First-principles data

* Mn₃Pd₃AsP₂ (space group P6̄2m, No. 189): PET-OMat-S (machine-learned potential) volume of the conventional unit cell 133.8 Å³, number of atoms in the cell 9, volume per atom 14.87 Å³
* Cs2AgInBr6 (space group P4/mmm): DFT (PBEsol) volume of the conventional unit cell 329.2 Å³, number of formula units Z 1, volume per atom 32.92 Å³
* SbSiTe₄ (space group C2/m, No. 12): r²SCAN+rVV10 volume of the conventional unit cell (Z = 4) 793.7 Å³, volume per atom 33.07 Å³
* PdFeOTe (space group P4/nmm, No. 129): CHGNet 0.3.0 (machine-learned potential) (remark: doubtful: it relaxed to a cell whose proportions differ from the given one's by over 8%) volume of the conventional unit cell (Z = 2) 144.6 Å³
* La₆Ru₂Zn (space group C2/m, No. 12): r2SCAN meta-GGA volume of the conventional unit cell (Z = 2) 528.8 Å³
* PtMg3 (space group Pm-3m): HSE06 hybrid DFT volume of the conventional unit cell 71.01 Å³, number of formula units Z 1
* CaNiAl₉ (space group P6₃/mmc, No. 194): DFT (PBE) volume of the conventional unit cell 393.8 Å³, number of formula units Z 2, volume per atom 17.90 Å³
* C₂BiSbO₆ (space group R3m, No. 160): optPBE-vdW volume of the conventional unit cell (hexagonal axes) 413.9 Å³, number of atoms in the cell 30
* KBaRu₂O₆ (space group Pmmm, No. 47): r2SCAN meta-GGA (remark: doubtful) volume of the conventional unit cell 124.6 Å³, number of atoms in the cell 10
* ReO3-type WO₃: DFT (PBEsol) volume of the conventional unit cell (Z = 1) 55.21 Å³
* La₄CuAu₂As₈ (space group P1, No. 1): r2SCAN meta-GGA volume of the conventional unit cell (15 atoms) 353.0 Å³
* Mg₂Ni (space group C2/m, No. 12): SevenNet-l3i5 (machine-learned potential) volume of the conventional unit cell 101.1 Å³, number of atoms in the cell 6, volume per atom 16.85 Å³
* ZnC₂O₄N₄H₆ (space group Pc, No. 7): r²SCAN+rVV10 volume of the conventional unit cell (Z = 2) 277.8 Å³
* TmRhGe (space group Pnma, No. 62): r2SCAN meta-GGA volume of the conventional unit cell (Z = 4) 216.2 Å³
* Ag₃AsSe₄ (space group P4̄3m, No. 215): r²SCAN+rVV10 volume of the conventional unit cell 205.5 Å³, number of atoms in the cell 8
* Na5FeS4 (space group P21/m): r²SCAN+rVV10 volume of the conventional unit cell (Z = 2) 433.2 Å³, volume per atom 21.66 Å³